{"compound": "monoclinic PaTaO5", "space_group": "C2/c, monoclinic", "method": "r2SCAN+rVV10", "conventional cell volume (Z = 4) [Å³]": 394.5}
{"compound": "tetragonal Fe2ZrGa2", "space_group": "I4/mmm, tetragonal", "method": "DFT (PBEsol)", "conventional cell volume (10 atoms) [Å³]": 149.0}
{"compound": "chalcopyrite CdGeAs2", "space_group": "I-42d", "method": "BEEF-vdW", "conventional cell volume (16 atoms) [Å³]": 430.4, "volume per atom [Å³]": 26.90}
{"compound": "trigonal Ba2InRuO6", "space_group": "P-3m1, trigonal", "method": "DFT (r2SCAN)", "conventional cell volume [Å³]": 431.7, "number of formula units Z": 3, "volume per atom [Å³]": 14.39}